Computed values

| crystal | symmetry | functional | volume [Å³/atom] |
|---|---|---|---|
| Zn₁₀PtPd | #12 | hybrid DFT (HSE06) | 14.4 |
| Sn₂Hf₂O | #123 | AM05 | 19.0 |
| COF2 | Cmcm | rev-vdW-DF2 | 15.0 |
| Sn₄Pd₃ | #12 | hybrid DFT (HSE06) | 20.4 |